First-principles data

At the DFT-PBEsol level, TlNiO3 (space group Pnma) (remark: doubtful) shows a unit cell volume (20 atoms) of 209.7 Å³.
According to DFT-r2SCAN, rhombohedral InF$_3$ (space group R-3c) has a unit cell volume (hexagonal axes, Z = 6) of 358.3 Å³.